Simulation summary

Ba2GdNbO6 (Fm-3m)
functional: DFT (r2SCAN)
cell volume (40 atoms): 618.3 Å³
volume per atom: 15.46 Å³

L21 LuAu2In
functional: DFT-PBE
cell volume V: 333.3 Å³
number of formula units Z: 4
volume per atom: 20.83 Å³

BaCaAl4Se4Te4 (C222)
functional: DFT-PBEsol
unit-cell volume (28 atoms): 828.2 Å³

Y5VCu5 (Cmcm)
functional: DFT-PBE
volume of the conventional unit cell (Z = 4): 936.8 Å³